Calculations on interstitial H in ZrSe3 (P21/m) with r2SCAN+rVV10 with HSE06 band edges (remark: further charges may be stable) yield a (+/-) defect level above the top of the valence band of 0.91 eV and a (+/-) defect level below the bottom of the conduction band of 0.13 eV.
With r2SCAN with HSE06 band edges, we obtain for N on O's site in M-type LuTaO4 (C2/c) (site 8f at 0.25 0.47 0.22, in the growth that favours it most) a ΔEf(q = +3) with the Fermi energy at the VBM of -2.05 eV, a ΔEf(q = +2) with the Fermi energy at the VBM of -1.00 eV, a ΔEf(q = 0) with the Fermi energy at the VBM of 2.42 eV and a ΔEf(q = -1) with the Fermi energy at the VBM of 4.27 eV.
With HSE06, we obtain for Rb₂PuI₆ (P-1) a computed band gap of 1.48 eV.
Calculations on ordered Mg₀.₄Cd₀.₂Zn₀.₄Se (Imm2) (at 300 K) with r2SCAN+rVV10 yield an a-axis lattice thermal conductivity of a single 100 nm grain of 4.7 W/(m·K), a single-grain lattice thermal conductivity κl (b axis, 100 nm grain) of 2.2 W/(m·K) and a lattice contribution to the thermal conductivity along c within one grain of size 100 nm of 3.1 W/(m·K).
With r2SCAN+U, we obtain for KPuCl₅ (C2/c) a formation energy per atom of -2.09 eV/atom.
Calculations on electrons in AgCu2PS4 (Pmn21) with r2SCAN + SOC yield a thermopower at 900 K for a doping level of 1e+18 cm⁻³ of -655 uV/K, a thermopower at 900 K for a doping level of 1e+19 cm⁻³ of -460 uV/K, a thermopower at 900 K for a doping level of 1e+20 cm⁻³ of -282 uV/K and a thermopower at 900 K for a doping level of 1e+21 cm⁻³ of -137 uV/K.
With LDA, we obtain for ordered Hf₀.₅Zr₀.₅Mo (Fm-3m) a cell volume per atom of 17.4 Å3/atom.
Calculations on a neutral Ca-on-Bi antisite defect (Ca_{Bi}) in Ca₅Bi₃ (P6₃/mcm) (32-atom cell) with r2SCAN+SOC yield a density of states N(E) averaged over approximately EF ± 0.4 eV of 0.358 states/eV per atom.
With r2SCAN, we obtain for Na migration by the vacancy mechanism in CdTe (F-43m) (zinc-blende, on Cd's site, paired with a vacancy of Cd, charge -3) (remark: The guest and the vacancy have formal charges of one sign, so they may repel, and be kept together only by the definition; In r2SCAN a form with the empty site further from the guest, or the host further rearranged, lies up to 0.2 eV below the lowest compact form) a ΔEm for 3D migration of 0.95 eV.
Calculations on Rb2SrCeS4 (P2/m) with r2SCAN+rVV10 yield a formation energy per atom of -1.98 eV/atom.
With r2SCAN+rVV10, we obtain for CaYAuTe₃ (Pnma) a cell volume per atom of 29.1 Å3/atom.
With r2SCAN, we obtain for chalcopyrite lithium thioindate (I-42d) an electron effective mass of 0.32 mₑ.
Calculations on PdPt₃Te₄ (C2/m) with PBEsol yield a longitudinal wave velocity of the polycrystalline aggregate of 3.677 km/s, a transverse wave speed cT in a polycrystalline solid of 1.312 km/s and a θD from elastic constants of 160.1 K.
Calculations on Rb₂CaCdSb₂ (Ibam) with r2SCAN yield a r2SCAN band gap without spin-orbit coupling of 1.47 eV.
With r2SCAN+rVV10, we obtain for C8H16CuIN2 (C2221) an electron effective mass of 1.40 mₑ.
Calculations on a random alloy of CaZn3.7Ni1.3 (P6/mmm) with r2SCAN yield a mean nearest-neighbour Zn–Zn distance of 2.61 Å, an average Zn–Ni nearest-neighbor distance of 2.51 Å and a mean nearest-neighbour Ni–Ni distance of 2.52 Å.
With r2SCAN+rVV10, we obtain for gallium nitride (11-20) [P6₃mc] with a strontium molybdate (001) [I4₁/a] overlayer a W_sep of 1.48 J m⁻², a closest atomic contact across the interface of 1.93 Å and a dipole potential step across the interface of -0.604 eV.
Calculations on Sc₂CHF (P3m1) with r2SCAN shifted to the HSE06 gap yield a n∞ of 2.76, a high-frequency dielectric constant of 7.62, a refractive index n (λ = 589 nm) of 3.38, a long-wavelength birefringence of 0.256, a birefringence value (Δn) at λ = 589 nm of 0.716 and a photon energy at which the direct absorption coefficient reaches 1 μm⁻¹ of 2.31 eV.
With r2SCAN+U, we obtain for RaMoF5 (P212121) a hull distance of 0.0 meV atom⁻¹, a crystal density of 6.25 g/cm³ and a heat of formation with spin-orbit effects included of -3.400 eV/atom.
With r2SCAN+rVV10, we obtain for Fm-3m NdSb(100) on P42/mnm TaO2(100) a W_sep of 0.91 J m⁻², a closest atomic contact across the interface of 2.28 Å and an interfacial contact potential of -0.43 eV.
Calculations on ordered Ba₀.₅Ca₀.₅Zn (P4/mmm) with r2SCAN yield an imaginary part of the interband dielectric function at 3 eV of 5.5 and an imaginary part of the interband dielectric function at 5 eV of 2.6.
Calculations on non-crystalline Fe₆₈Ga₅B₂₇ (at.%) with r2SCAN (remark: a learned potential made the glass) yield a harmonic vibrational heat capacity per unit mass at 500 K of 0.522 J/g·K and a harmonic vibrational heat capacity per unit mass at 600 K of 0.534 J/g·K.
Calculations on Cr on the In site (Cr_{In}) in corundum-type indium oxide with r2SCAN with HSE06 band edges yield a (3+/2+) defect level above the top of the valence band of 0.95 eV, a (3+/2+) defect level below the bottom of the conduction band of 1.79 eV, a (2+/+) defect level above the top of the valence band of 1.30 eV, a (2+/+) defect level below the bottom of the conduction band of 1.44 eV, a (+/0) defect level above the top of the valence band of 1.87 eV and a (+/0) defect level below the bottom of the conduction band of 0.86 eV.
With r2SCAN+rVV10 with HSE06 band edges, we obtain for Sb on the Se site (Sb_{Se}) in Hg₂P₂Se₆ (C2/c) (site 8f at 0.13 0.2 0.61, in the growth that favours it most) (remark: further charges may be stable) a formation energy with the Fermi level at midgap of 1.30 eV.